DFT results

r2SCAN+rVV10 gives rhombohedral NaBiS2 (R-3m) an indirect-exciton binding energy E_b with phonon screening included of 0.0059 eV, an E_b (lowest exciton, electronic + ionic screening) of 0.0059 eV, a phonon-screened radius of the lowest exciton of 29.6 Å, a 90th-percentile phonon energy weighted by contribution to ionic screening of 35 meV and a proportion of the lowest exciton's binding energy removed by lattice screening, whether it is direct or indirect of 91 %.